Simulation summary

Within r²SCAN, AgSc5 [Cm, monoclinic] is found to have an energy above hull (E_hull) of 62 meV per atom, an energy of cohesion of 3.87 eV/atom, a density of states at the Fermi level of 0.70 per eV per atom, a band-structure Sommerfeld coefficient γ_band of 9.90 mJ/(mol K²) and a density ρ of 3.96 g/cc. AlCo2 [Cmcm, orthorhombic] was studied in r²SCAN, where its energy above hull (E_hull) equals 60 meV per atom, its energy of cohesion equals 4.65 eV/atom, its density of states at the Fermi level equals 0.70 per eV per atom, its band-structure Sommerfeld coefficient γ_band equals 4.95 mJ/(mol K²) and its density ρ equals 7.00 g/cc. Within r²SCAN, La2Pt3InGa4 [P-4m2] is found to have an energy above hull (E_hull) of 26 meV per atom, an energy of cohesion of 4.83 eV/atom, a density of states at the Fermi level of 0.49 per eV per atom, a band-structure Sommerfeld coefficient γ_band of 11.6 mJ/(mol K²), a density ρ of 10.27 g/cc and a DFT+SOC formation energy of -0.956 eV/atom. Within r²SCAN, ZrNi3Zn2 [P-3m1] is found to have an energy above hull (E_hull) of 61 meV per atom, an energy of cohesion of 4.08 eV/atom, a density of states at the Fermi level of 0.53 per eV per atom, a band-structure Sommerfeld coefficient γ_band of 7.56 mJ/(mol K²) and a density ρ of 8.39 g/cc. MnCr4Ta5 [P4/mmm, tetragonal] was studied in r²SCAN, where its energy above hull (E_hull) equals 68 meV per atom, its energy of cohesion equals 5.66 eV/atom, its density of states at the Fermi level equals 0.64 per eV per atom, its band-structure Sommerfeld coefficient γ_band equals 15.2 mJ/(mol K²), its density ρ equals 13.2 g/cc and its DFT+SOC formation energy equals 0.025 eV/atom. Au5La2Ge3 [Ibam, orthorhombic] was studied in r²SCAN, where its energy above hull (E_hull) equals 6 meV per atom, its energy of cohesion equals 4.30 eV/atom, its density of states at the Fermi level equals 0.40 per eV per atom, its band-structure Sommerfeld coefficient γ_band equals 9.4 mJ/(mol K²), its density ρ equals 11.55 g/cc and its DFT+SOC formation energy equals -0.664 eV/atom. Bi2PdBa [Cmcm, orthorhombic] was studied in r2SCAN+rVV10, where its energy above hull (E_hull) equals 0.0 meV per atom, its energy of cohesion equals 3.70 eV/atom, its density of states at the Fermi level equals 0.32 per eV per atom, its band-structure Sommerfeld coefficient γ_band equals 3.04 mJ/(mol K²), its density ρ equals 9.00 g/cc and its DFT+SOC formation energy equals -0.745 eV/atom. Within r²SCAN, ZnRh5Ca2P2 [P4/mbm, tetragonal] is found to have an energy above hull (E_hull) of 3 meV per atom, an energy of cohesion of 4.79 eV/atom, a density of states at the Fermi level of 0.26 per eV per atom, a band-structure Sommerfeld coefficient γ_band of 6.1 mJ/(mol K²) and a density ρ of 7.70 g/cc. Zr4CoAu [P4/mmm] was studied in r²SCAN, where its energy above hull (E_hull) equals 31 meV per atom, its energy of cohesion equals 5.48 eV/atom, its density of states at the Fermi level equals 0.49 per eV per atom, its band-structure Sommerfeld coefficient γ_band equals 6.90 mJ/(mol K²), its density ρ equals 8.64 g/cc and its DFT+SOC formation energy equals -0.334 eV/atom. Within r²SCAN, AuAgLa [Immm, orthorhombic] is found to have an energy above hull (E_hull) of 25 meV per atom, an energy of cohesion of 4.02 eV/atom, a density of states at the Fermi level of 0.74 per eV per atom, a band-structure Sommerfeld coefficient γ_band of 5.25 mJ/(mol K²), a density ρ of 10.04 g/cc and a DFT+SOC formation energy of -0.623 eV/atom. ordered Ba0.5Ca0.5Cu [Amm2, orthorhombic] was studied in r²SCAN, where its energy above hull (E_hull) equals 65 meV per atom, its energy of cohesion equals 3.00 eV/atom, its density of states at the Fermi level equals 0.68 per eV per atom, its band-structure Sommerfeld coefficient γ_band equals 3.18 mJ/(mol K²) and its density ρ equals 4.43 g/cc. Within r²SCAN, Cu5Pt6P [C2/m, monoclinic] is found to have an energy above hull (E_hull) of 43 meV per atom, an energy of cohesion of 4.96 eV/atom, a density of states at the Fermi level of 0.36 per eV per atom, a band-structure Sommerfeld coefficient γ_band of 10.3 mJ/(mol K²), a density ρ of 15.66 g/cc and a DFT+SOC formation energy of -0.198 eV/atom.